First-principles data

Calculations on Zr2TiNi3PdAs4 (Pm, No. 6) with r²SCAN yield an enthalpy of formation of -0.83 eV atom⁻¹.

With r²SCAN, we obtain for samarium orthoarsenate (I4_1/amd, No. 141) an enthalpy of formation of -2.60 eV atom⁻¹.

With r2SCAN+rVV10, we obtain for C13H13ClN4O7 (P-1, No. 2) an enthalpy of formation of -0.17 eV atom⁻¹.

Calculations on Ca2AgCoF8 (Cmmm, No. 65) with r2SCAN+U yield an enthalpy of formation of -3.00 eV atom⁻¹.